DFT results

[r2SCAN+rVV10] a-Hf13.4La11.3Al9.1Ta2.5O63.7 (remark: a learned potential made the glass; this method failed its lab check; its conductivities tend to be low): Allen-Feldman thermal conductivity at 300 K = 0.744 W/(m K), thermal diffusivity at 300 K = 0.322 mm²/s
[r2SCAN+rVV10] a-Hf31.5Sc3.1O60.8N4.6 (remark: a learned potential made the glass; this method failed its lab check; its conductivities tend to be low): Allen-Feldman thermal conductivity at 300 K = 0.831 W/(m K), thermal diffusivity at 300 K = 0.327 mm²/s
[r2SCAN+rVV10] amorphous silicon-tellurium (39 at.% Si and 61 at.% Te) (remark: a learned potential made the glass; this method failed its lab check; its conductivities tend to be low): Allen-Feldman thermal conductivity at 300 K = 0.132 W/(m K), thermal diffusivity at 300 K = 0.120 mm²/s
[r2SCAN+rVV10] a-Si21.7La10.7B3.2O64.3 (remark: a learned potential made the glass; this method failed its lab check; its conductivities tend to be low): Allen-Feldman thermal conductivity at 300 K = 0.640 W/(m K), thermal diffusivity at 300 K = 0.336 mm²/s
[r2SCAN+rVV10] a-Al25Si7.3La6.2O61.5 (remark: a learned potential made the glass; this method failed its lab check; its conductivities tend to be low): Allen-Feldman thermal conductivity at 300 K = 1.01 W/(m K), thermal diffusivity at 300 K = 0.449 mm²/s
[r2SCAN+rVV10] amorphous In68Zn32 oxide (remark: a learned potential made the glass; this method failed its lab check; its conductivities tend to be low): Allen-Feldman thermal conductivity at 300 K = 0.813 W/(m K), thermal diffusivity at 300 K = 0.317 mm²/s
[r2SCAN+rVV10] a-Ta23.5Ba4.6Ge2.8O69 (remark: a learned potential made the glass; this method failed its lab check; its conductivities tend to be low): Allen-Feldman thermal conductivity at 300 K = 0.600 W/(m K), thermal diffusivity at 300 K = 0.284 mm²/s
[r2SCAN+rVV10] a-La24.7Zr12.7O62.5 (remark: a learned potential made the glass; this method failed its lab check; its conductivities tend to be low): Allen-Feldman thermal conductivity at 300 K = 0.773 W/(m K), thermal diffusivity at 300 K = 0.351 mm²/s
[r2SCAN+rVV10] amorphous Si95Al5 oxynitride with 95% N (remark: a learned potential made the glass; this method failed its lab check; its conductivities tend to be low): Allen-Feldman thermal conductivity at 300 K = 1.48 W/(m K), thermal diffusivity at 300 K = 0.707 mm²/s
[r2SCAN+rVV10] amorphous Sn65In26Al9 oxide (remark: a learned potential made the glass; this method failed its lab check; its conductivities tend to be low): Allen-Feldman thermal conductivity at 300 K = 0.784 W/(m K), thermal diffusivity at 300 K = 0.320 mm²/s
[r2SCAN+rVV10] a-Ta15.7Hf15.1O69.3 (remark: a learned potential made the glass; this method failed its lab check; its conductivities tend to be low): Allen-Feldman thermal conductivity at 300 K = 0.755 W/(m K), thermal diffusivity at 300 K = 0.316 mm²/s
[r2SCAN+rVV10] amorphous Sb27As20Te53 (remark: a learned potential made the glass; this method failed its lab check; its conductivities tend to be low): Allen-Feldman thermal conductivity at 300 K = 0.145 W/(m K), thermal diffusivity at 300 K = 0.121 mm²/s
[r2SCAN+rVV10] a-SiN0.22 (mass density 2.577 g cm⁻³) (remark: a learned potential made the glass; this method failed its lab check; its conductivities tend to be low): Allen-Feldman thermal conductivity at 300 K = 0.807 W/(m K), thermal diffusivity at 300 K = 0.437 mm²/s